DFT results

We ran r2SCAN + SOC on negative charge carriers (e⁻) in CuBe2GaS4 in I-42m, #121 and found that its thermopower at 300 K for a doping level of 1e+18 cm⁻³ is -429 μV/K, its thermopower at 300 K for a doping level of 1e+19 cm⁻³ is -241 μV/K, its thermopower at 300 K for a doping level of 1e+20 cm⁻³ is -111 μV/K and its thermopower at 300 K for a doping level of 1e+21 cm⁻³ is -50 μV/K.
We ran r2SCAN + SOC on negative charge carriers (e⁻) in BiCuS in P1, #1 (remark: The undoped crystal's own electrons and holes change the coefficient by 10 μV/K or more up to 10²⁰ per cm³ at 300 K, up to 10²¹ at 600 K and up to 10²¹ at 900 K, and the second set's often at heavier doping and lower temperature too. Those values, of which some even have their sign reversed, hang on the overlap, and on giving electrons and holes the same relaxation time. r2SCAN can close a real gap. HSE06 gives these bands no gap) and found that its thermopower at 300 K for a doping level of 1e+18 cm⁻³ is 4 μV/K, its thermopower at 300 K for a doping level of 1e+19 cm⁻³ is 4 μV/K, its thermopower at 300 K for a doping level of 1e+20 cm⁻³ is 1 μV/K and its thermopower at 300 K for a doping level of 1e+21 cm⁻³ is -21 μV/K.
We ran r2SCAN + SOC on negative charge carriers (e⁻) in ZrS2 (zirconium(IV) sulfide) in R-3m, #166 (remark: The undoped crystal's own electrons and holes change the coefficient by 10 μV/K or more up to 10¹⁸ per cm³ at 900 K, and the second set's often at heavier doping and lower temperature too. Those values hang on the gap, and on giving electrons and holes the same relaxation time. r2SCAN usually makes a gap too narrow. HSE06 gives these bands a gap of 1.58 eV) and found that its thermopower at 300 K for a doping level of 1e+18 cm⁻³ is -543 μV/K, its thermopower at 300 K for a doping level of 1e+19 cm⁻³ is -346 μV/K, its thermopower at 300 K for a doping level of 1e+20 cm⁻³ is -163 μV/K and its thermopower at 300 K for a doping level of 1e+21 cm⁻³ is -48 μV/K.
We ran r2SCAN + SOC on holes in the valence band of Ca2ZnSb2 in Cmc21, #36 (remark: The undoped crystal's own electrons and holes change the coefficient by 10 μV/K or more up to 10¹⁸ per cm³ at 600 K and up to 10¹⁹ at 900 K, and the second set's often at heavier doping and lower temperature too. Those values, of which some even have their sign reversed, hang on the gap, and on giving electrons and holes the same relaxation time. r2SCAN usually makes a gap too narrow. HSE06 gives these bands a gap of 0.49 eV) and found that its thermopower at 300 K for a doping level of 1e+18 cm⁻³ is 344 μV/K, its thermopower at 300 K for a doping level of 1e+19 cm⁻³ is 171 μV/K and its thermopower at 300 K for a doping level of 1e+20 cm⁻³ is 69 μV/K.
When negative charge carriers (e⁻) in Ba2Sb2O2Se3 in C2/m, #12 is calculated with r2SCAN + SOC (remark: The undoped crystal's own electrons and holes change the coefficient by 10 μV/K or more up to 10¹⁸ per cm³ at 900 K, and the second set's often at heavier doping and lower temperature too. Those values hang on the gap, and on giving electrons and holes the same relaxation time. r2SCAN usually makes a gap too narrow. HSE06 gives these bands a gap of 1.39 eV), the thermopower at 300 K for a doping level of 1e+18 cm⁻³ is -568 μV/K, the thermopower at 300 K for a doping level of 1e+19 cm⁻³ is -369 μV/K, the thermopower at 300 K for a doping level of 1e+20 cm⁻³ is -172 μV/K and the thermopower at 300 K for a doping level of 1e+21 cm⁻³ is -12 μV/K.
When holes in the valence band of BaYCuSe3 in Cmcm, #63 is calculated with HSE06 + SOC, the thermopower at 300 K for a doping level of 1e+18 cm⁻³ is 426 μV/K, the thermopower at 300 K for a doping level of 1e+19 cm⁻³ is 240 μV/K, the thermopower at 300 K for a doping level of 1e+20 cm⁻³ is 115 μV/K and the thermopower at 300 K for a doping level of 1e+21 cm⁻³ is 32 μV/K.
When negative charge carriers (e⁻) in Y3Ag3TiS8 in R-3m, #166 is calculated with HSE06 + SOC, the thermopower at 300 K for a doping level of 1e+18 cm⁻³ is -706 μV/K, the thermopower at 300 K for a doping level of 1e+19 cm⁻³ is -508 μV/K, the thermopower at 300 K for a doping level of 1e+20 cm⁻³ is -313 μV/K and the thermopower at 300 K for a doping level of 1e+21 cm⁻³ is -130 μV/K.
When negative charge carriers (e⁻) in LaYZn2As2O2 in P4mm, #99 is calculated with r2SCAN + SOC, the thermopower at 300 K for a doping level of 1e+18 cm⁻³ is -359 μV/K, the thermopower at 300 K for a doping level of 1e+19 cm⁻³ is -174 μV/K, the thermopower at 300 K for a doping level of 1e+20 cm⁻³ is -59 μV/K and the thermopower at 300 K for a doping level of 1e+21 cm⁻³ is -38 μV/K.
We ran r2SCAN + SOC on negative charge carriers (e⁻) in HfSe3 (hafnium triselenide) in P21/m, #11 (remark: The undoped crystal's own electrons and holes change the coefficient by 10 μV/K or more up to 10¹⁹ per cm³ at 600 K and up to 10²⁰ at 900 K, and the second set's often at heavier doping and lower temperature too. Those values hang on the gap, and on giving electrons and holes the same relaxation time. r2SCAN usually makes a gap too narrow. HSE06 gives these bands a gap of 0.79 eV) and found that its thermopower at 300 K for a doping level of 1e+18 cm⁻³ is -590 μV/K, its thermopower at 300 K for a doping level of 1e+19 cm⁻³ is -393 μV/K, its thermopower at 300 K for a doping level of 1e+20 cm⁻³ is -198 μV/K and its thermopower at 300 K for a doping level of 1e+21 cm⁻³ is -48 μV/K.
We ran HSE06 + SOC on holes in the valence band of Ba(AsF6)F in P-1, #2 and found that its thermopower at 300 K for a doping level of 1e+18 cm⁻³ is 712 μV/K, its thermopower at 300 K for a doping level of 1e+19 cm⁻³ is 513 μV/K, its thermopower at 300 K for a doping level of 1e+20 cm⁻³ is 313 μV/K and its thermopower at 300 K for a doping level of 1e+21 cm⁻³ is 99 μV/K.
We ran r2SCAN + SOC on holes in the valence band of NaTl-type lithium aluminide (remark: The undoped crystal's own electrons and holes change the coefficient by 10 μV/K or more up to 10²⁰ per cm³ at 300 K, up to 10²¹ at 600 K and up to 10²¹ at 900 K, and the second set's often at heavier doping and lower temperature too. Those values, of which some even have their sign reversed, hang on the overlap, and on giving electrons and holes the same relaxation time. r2SCAN can close a real gap. HSE06 gives these bands no gap) and found that its thermopower at 300 K for a doping level of 1e+18 cm⁻³ is -17 μV/K, its thermopower at 300 K for a doping level of 1e+19 cm⁻³ is -17 μV/K, its thermopower at 300 K for a doping level of 1e+20 cm⁻³ is -15 μV/K and its thermopower at 300 K for a doping level of 1e+21 cm⁻³ is 14 μV/K.
We ran HSE06 + SOC on holes in the valence band of Li2SnF6 (lithium hexafluorostannate) in P42/mnm, #136 and found that its thermopower at 300 K for a doping level of 1e+18 cm⁻³ is 645 μV/K, its thermopower at 300 K for a doping level of 1e+19 cm⁻³ is 447 μV/K, its thermopower at 300 K for a doping level of 1e+20 cm⁻³ is 254 μV/K and its thermopower at 300 K for a doping level of 1e+21 cm⁻³ is 90 μV/K.